Computed values

Within PET-OMat-S (machine-learned potential), MnO2 (manganese dioxide) (Fm-3m) is found to have a volume of the conventional unit cell of 116.4 Å³ and a number of atoms in the cell of 12.
Within r2SCAN+D4, GaAuS2 (I-42d) is found to have a unit cell volume (Z = 4) of 334.3 Å³.